Calculated properties

At the Boltzmann equation in r²SCAN level, CsZnAuTe2 (Cmme, orthorhombic) (temperature: 300) shows a mean ratio of phonon line width to phonon frequency at 300 K (DFT-BTE, r2SCAN) of 9.35 %.